First-principles data

r²SCAN run on TbP [Fm-3m] (remark: 4f moments left out) finished: magnetic moment = 0.00 μB/formula unit
r²SCAN run on Gd2LuScO6 [#14] (remark: another spin order may be lower) finished: net moment = 14.0 μB/formula unit
GGA-PBEsol run on LaMn2Sn2 [#139] finished: total magnetic moment per formula unit = 0.00 μB
r²SCAN run on rock-salt NaCl [#225] finished: total spin moment = 0.00 μB per formula unit
HSE run on CuMn4AlSe8 [#216] finished: magnetic moment per formula unit = 16.00 μB
r²SCAN run on Co2NiP [#82] finished: net moment = 1.1 μB/formula unit
GGA-PBEsol run on CoPtNi2 [#123] finished: magnetic moment = 3.56 μB per formula unit
r2SCAN+rVV10 run on RaCd2As2 [Pnma] finished: total spin moment = 0.00 μB per formula unit